First-principles data

Ir6MnTi5 in P2/m, #10
functional: r²SCAN
shear modulus: 97.8 GPa
E-modulus: 258 GPa
Poisson's ratio: 0.32
mass density: 13.6 g/cc
inverse volume compressibility: 235 GPa
universal anisotropy index A^U: 0.26

CuRh4Mg3 in Pmmm, #47
functional: r²SCAN
shear modulus: 66.9 GPa
E-modulus: 174 GPa
Poisson's ratio: 0.30
mass density: 8.04 g/cc
inverse volume compressibility: 143 GPa
universal anisotropy index A^U: 0.91